Computed values

| Compound | Space group | Functional | Result |
|---|---|---|---|
| Tl2BaTe2 | R-3m | r²SCAN | high-frequency dielectric constant ε_∞ (r2SCAN) 8.81 |
| Au-Cd compound Au5Cd4 | I4/mmm, No. 139 | r²SCAN | mean nearest-neighbour distance 2.912 Å; a-axis length 8.916 Å; c lattice constant 4.253 Å; average distance from the Cd site to its 12 nearest neighbors 3.006 Å |